{"formula": "Ta4NbMo5", "sg": "#123", "xc": "DFT-LDA", "DOS within ~0.2 eV of E_F [states/eV per atom]": 0.654}
{"formula": "Ru3Ni2Cu", "sg": "P4mm", "case": "-0.75% biaxial strain in the (001) plane", "xc": "DFT-LDA", "DOS within ~0.2 eV of E_F [states/eV per atom]": 1.242}